| Compound | Space group | Method | E_f [eV/atom] |
|---|---|---|---|
| MoMn4Ga | F-43m, cubic | r2SCAN meta-GGA | 0.14 |